TlErF4 (Cmcm) by r²SCAN shifted to the HSE06 gap → real part of the refractive index for E ∥ a at 589 nm 1.61, refractive index n_b at 589 nm 1.62, n_c(589 nm) 1.60
rhombohedral Ba2SrUO6 (R-3, rhombohedral) by r²SCAN shifted to the HSE06 gap → RI at 589 nm (polarization ⊥ c) 1.97, n_c(589 nm) 1.95
monoclinic C4H2N4S4 (C2/c, monoclinic) by r²SCAN+rVV10 shifted to the HSE06 gap → refractive index n_b at 589 nm 1.94, refractive index at 40° from [001] at a wavelength of 589 nm 1.95, principal refractive index at 589 nm (30° from a) 2.23
triclinic C10H18Cl2CoN6 (P-1, triclinic) by r²SCAN+rVV10 shifted to the HSE06 gap → refractive index for 589 nm light polarised at an angle of 33° to the b-axis 1.64, n (λ = 589 nm, E nearly ⊥ ab) 1.67, principal refractive index at 589 nm (16° from a) 1.75
monoclinic TlAgTe3 (C2/c, monoclinic) by r²SCAN+rVV10 shifted to the HSE06 gap → refractive index at 44° from [001] at a wavelength of 589 nm 4.51, principal refractive index at 589 nm (32° from a) 3.75, refractive index n_b at 589 nm 5.18
Cs3Ti2Br9 (Cmc21) by r²SCAN+U+rVV10 shifted to the HSE06 gap → real part of the refractive index for E ∥ a at 589 nm 1.97, refractive index n_b at 589 nm 1.94, n_c(589 nm) 1.98
monoclinic BaMoO3 (Cm, monoclinic) by r²SCAN+U shifted to the HSE06 gap → n(589 nm) for E ⊥ bc 2.28, refractive index n_b at 589 nm 2.26, n_c(589 nm) 2.77
monoclinic Rb3NpO4 (P2/c, monoclinic) by r²SCAN shifted to the HSE06 gap → principal refractive index at 589 nm (10° from a) 1.77, refractive index n_b at 589 nm 1.86, refractive index at 29° from [001] at a wavelength of 589 nm 1.90
C15H14BrN3O4 (P21) by r²SCAN+rVV10 shifted to the HSE06 gap → principal refractive index at 589 nm (6° from a) 1.66, refractive index n_b at 589 nm 1.92, n (λ = 589 nm, E nearly ⊥ ab) 1.95
VOF (P21/c) by r²SCAN+U shifted to the HSE06 gap → principal refractive index at 589 nm (12° from a) 2.09, refractive index at 15° from [001] at a wavelength of 589 nm 2.45, refractive index n_b at 589 nm 2.59
monoclinic CaMn2O6 (C2/m, monoclinic) by r²SCAN+U shifted to the HSE06 gap → refractive index n_b at 589 nm 2.12, refractive index at 3° from [001] at a wavelength of 589 nm 3.12, RI at 589 nm (almost normal to the bc plane) 5.14
tetragonal Ac2GeMoO8 (I-4, tetragonal) by r²SCAN shifted to the HSE06 gap → RI at 589 nm (polarization ⊥ c) 2.07, n_c(589 nm) 2.01
CsLi6BiO6 (R-3m) by r²SCAN shifted to the HSE06 gap → RI at 589 nm (polarization ⊥ c) 1.98, n_c(589 nm) 1.90
monoclinic BiIn3S6 (P21/m, monoclinic) by r²SCAN+rVV10 shifted to the HSE06 gap → RI at 589 nm (almost normal to the bc plane) 3.16, refractive index at 10° from [001] at a wavelength of 589 nm 3.26, refractive index n_b at 589 nm 3.32
monoclinic CuMg2V2O8 (P21/c, monoclinic) by r²SCAN shifted to the HSE06 gap → principal refractive index at 589 nm (9° from a) 1.98, refractive index n_b at 589 nm 2.08, n (λ = 589 nm, E nearly ⊥ ab) 2.13
monoclinic C2H3N5O2 (P21/c, monoclinic) by r²SCAN+rVV10 shifted to the HSE06 gap → real part of the refractive index for E ∥ a at 589 nm 1.61, refractive index n_b at 589 nm 1.79, RI (λ = 589 nm, ⊥ ab plane) 1.89
RbLiPuCl6 (P-31c) by r²SCAN+rVV10 shifted to the HSE06 gap → RI at 589 nm (polarization ⊥ c) 1.74, n_c(589 nm) 1.70
C20H17N3O3 (P1) by r²SCAN+rVV10 shifted to the HSE06 gap → principal refractive index at 589 nm (49° from a) 1.68, refractive index at 30° from [001] at a wavelength of 589 nm 1.90, principal refractive index at 589 nm (41° from a) 1.96
C5H8O4 (C2/c) by r²SCAN+rVV10 shifted to the HSE06 gap → refractive index at 29° from [001] at a wavelength of 589 nm 1.54, principal refractive index at 589 nm (18° from a) 1.62, refractive index n_b at 589 nm 1.64
orthorhombic SbP5O14 (Pnma, orthorhombic) by r²SCAN shifted to the HSE06 gap → real part of the refractive index for E ∥ a at 589 nm 1.70, refractive index n_b at 589 nm 1.70, n_c(589 nm) 1.71
monoclinic MnN2Br2 (C2/m, monoclinic) by r²SCAN+rVV10 shifted to the HSE06 gap → refractive index at 31° from [001] at a wavelength of 589 nm 1.72, refractive index n_b at 589 nm 1.76, principal refractive index at 589 nm (23° from a) 1.81
orthorhombic CsTmSiS4 (P212121, orthorhombic) by r²SCAN+rVV10 shifted to the HSE06 gap → real part of the refractive index for E ∥ a at 589 nm 2.25, refractive index n_b at 589 nm 2.21, n_c(589 nm) 2.17
Ag2CuAlO4 (P2/m) by r²SCAN shifted to the HSE06 gap → n (λ = 589 nm, E nearly ⊥ ab) 3.31, refractive index n_b at 589 nm 3.82, principal refractive index at 589 nm (6° from a) 4.41
monoclinic SrCr(AsO4)2 (C2/m, monoclinic) by r²SCAN+U shifted to the HSE06 gap → refractive index at 15° from [001] at a wavelength of 589 nm 1.94, refractive index for 589 nm light polarised at an angle of 16° to the b-axis 1.96, RI at 589 nm (almost normal to the bc plane) 2.27
orthorhombic Sm2SnS5 (Pbam, orthorhombic) by r²SCAN shifted to the HSE06 gap → real part of the refractive index for E ∥ a at 589 nm 3.29, refractive index n_b at 589 nm 3.22, n_c(589 nm) 3.10
Cs4BeBi2 (R-3m) by r²SCAN+rVV10 shifted to the HSE06 gap → RI at 589 nm (polarization ⊥ c) 2.86, n_c(589 nm) 3.81
monoclinic Ba2MgAl2Sb4 (C2/m, monoclinic) by r²SCAN+rVV10 shifted to the HSE06 gap → refractive index at 42° from [001] at a wavelength of 589 nm 3.89, refractive index n_b at 589 nm 3.84, principal refractive index at 589 nm (22° from a) 4.18
tetragonal Na2ZnGe2Se6 (I4/mcm, tetragonal) by r²SCAN+rVV10 shifted to the HSE06 gap → RI at 589 nm (polarization ⊥ c) 2.52, n_c(589 nm) 2.85
rhombohedral ordered Ba2CrW0.5Mo0.5O6 (R-3m, rhombohedral) by r²SCAN+U shifted to the HSE06 gap → RI at 589 nm (polarization ⊥ c) 2.55, n_c(589 nm) 2.95
Ca3PbTe4 (Cmmm) by r²SCAN shifted to the HSE06 gap + SOC → real part of the refractive index for E ∥ a at 589 nm 3.19, refractive index n_b at 589 nm 3.13, n_c(589 nm) 3.30
orthorhombic Ag3VF8 (C222, orthorhombic) by r²SCAN shifted to the HSE06 gap → real part of the refractive index for E ∥ a at 589 nm 1.66, refractive index n_b at 589 nm 1.64, n_c(589 nm) 1.12
orthorhombic SrGaF5 (P212121, orthorhombic) by r²SCAN shifted to the HSE06 gap → real part of the refractive index for E ∥ a at 589 nm 1.47, refractive index n_b at 589 nm 1.47, n_c(589 nm) 1.48